First-principles data

Li3Ir2In3 in R3m by DFT (r2SCAN) => width of the hyperbolic range of photon energy 0.00 eV, chroma C* 9, lightness L* 82, redness a* 0.00, yellowness b* 9, least plasma energy over polarisations 4.04 eV
bixbyite In2O3 in Ia-3, vacancy of In next to a vacancy of O by hybrid DFT (HSE06) (remark: the host may rearrange around v_In–v_O(+3); shallow levels aren't counted) => highest stable charge 3 e